First-principles data

PBEsol predicts that HgTe (F-43m) has a cell volume V (Z = 4) of 276.9 Å³.
PBEsol predicts that Mo2Ru2CN (Pm) has a cell volume V (Z = 1) of 67.82 Å³ and a volume per atom of 11.30 Å³.
r2SCAN+rVV10 gives Li3(TeO3)(OH) (P21/m) a unit cell volume (18 atoms) of 203.8 Å³.
rev-vdW-DF2 predicts that WMo3S7Te (P3m1) has a cell volume of 224.7 Å³ and a number of formula units Z of 1.
r2SCAN+rVV10 predicts that CsPb2BiBr8 (P2/m) has a unit cell volume (Z = 1) of 459.4 Å³.
HSE06 predicts that BaMgLaBiO5 (Imm2) has a unit cell volume (18 atoms) of 272.2 Å³.
r2SCAN predicts that LiMgTa4O12 (Pmmm) has a unit cell volume (36 atoms) of 419.4 Å³.
MACE-MPA-0 (machine-learned potential) predicts that RuCoPdSi6 (I4mm) has a unit cell volume (Z = 2) of 263.6 Å³.
r2SCAN+rVV10 predicts that MgZnO2 (Pmmn) has a unit-cell volume (8 atoms) of 75.44 Å³.
PBEsol gives CaZnF4 (I41/a) a volume of the unit cell of 303.1 Å³ and a number of atoms in the cell of 24.
r2SCAN+rVV10 gives V5Si (Cmmm) a volume of the conventional unit cell of 155.2 Å³ and a number of formula units Z of 2.
PET-OMat-S (machine-learned potential) predicts that AlFeNi2C (P4/mmm) has a volume of the unit cell of 52.83 Å³ and a number of formula units Z of 1.
PBEsol predicts that Zr2OsPtSb2 (P-4m2) has a volume of the unit cell of 126.1 Å³ and a number of atoms in the cell of 6.
r2SCAN predicts that SrPb2N2 (P-3m1) has a unit-cell volume (Z = 1) of 105.5 Å³.
PBEsol gives CaAgP (P63/mmc) a cell volume V of 121.0 Å³ and a number of formula units Z of 2.
AM05 gives WRhNi2 (I4/mmm) a unit cell volume of 98.00 Å³ and a number of atoms in the cell of 8.